Compound & Symmetry & Case & Theory & Remark & Result \\
\hline
NaCl & R3m, No. 160 & same cell size and shape as AgCl & r2SCAN meta-GGA & - & mean electron effective mass 0.47 electron masses \\
Aea2 Si2CN4(100) on Fd-3m ZnAl2S4(100) & - & - & r²SCAN+rVV10 with HSE06 band edges & - & valence offset (film less substrate) -0.21 eV; conduction offset (film less substrate) 2.15 eV \\
Er₂O₂S & P3̄m1, No. 164 & - & r2SCAN meta-GGA & - & rms displacement along one axis at 298 K (Er) 0.061 Å; rms displacement along one axis at 298 K (O) 0.071 Å; rms displacement along one axis at 298 K (S) 0.071 Å \\
CaRh₃GaSn & P6̄m2, No. 187 & - & r2SCAN meta-GGA & - & wavelength (dip in reflectance) 670 nm; reflectance (dip in reflectance) 63 % \\
Zr₁₂Ir₂TeSe₃ & P6̄, No. 174 & - & r2SCAN meta-GGA & - & density of states within about 0.4 eV of the Fermi level 0.616 states/eV per atom; energy of mixing from Zr6IrTe2 and Zr6IrSe2 in the P-62m structure 4.824 meV/atom \\
Cs₂RbZrCl₆ & R3̄m, No. 166 & - & r²SCAN+rVV10 & - & energy above hull 65 meV/atom; cohesive energy 3.87 eV/atom; density 3.15 g/cm³ \\
Ni₂CoS₄ & Imma, No. 74 & - & r2SCAN meta-GGA & - & field gradient Vzz (Co) -3.03 ×10²¹ V/m²; field gradient's asymmetry (Co) 0.16; quadrupole coupling size (Co) 30.8 MHz; highest NQR line (Co) 6.58 MHz \\
SrZn₂(AsO₄)₂ & P2₁/c, No. 14 & strontium vacancy, under the most favorable growth conditions for the defect & r²SCAN with HSE06 band edges & further charges may be stable & formation energy with Fermi level at valence band top (charge +2) 3.55 eV; formation energy with Fermi level at valence band top (charge +1) 4.52 eV; formation energy with Fermi level at valence band top (charge 0) 4.98 eV; formation energy with Fermi level at valence band top (charge -1) 5.71 eV; formation energy with Fermi level at valence band top (charge -2) 7.89 eV \\
C11H8BrN3O & P-1 & at 2 GPa & r²SCAN+rVV10 & doubtful & mean electron effective mass 2.57 electron masses \\
IrIn₃F & Cmmm, No. 65 & - & r²SCAN+rVV10 & - & bulk modulus 67 GPa \\
pentahydroborite (CaB₂O(OH)₆·2H₂O) & - & p-type carriers & HSE06 with spin–orbit coupling & The holes are so heavy that they may hop rather than move in bands, which the calculation assumes & highest power factor over relaxation time (300 K) 3.3 ×10¹⁰ W/(m K² s); highest power factor over relaxation time (600 K) 3.7 ×10¹⁰ W/(m K² s); highest power factor over relaxation time (900 K) 4.4 ×10¹⁰ W/(m K² s) \\
hexagonal Nb₂AlC (0001)/tetragonal NbRu (101), coincidence cell 4 & - & - & r²SCAN+rVV10 & - & work of separation 4.94 J/m²; shortest distance across 2.55 Å; contact potential 0.362 eV \\